Calculated properties

compound; space group; method; conventional cell volume [Å³]; number of formula units Z
Th2Ag; I4/mcm; r2SCAN; 336.5; 4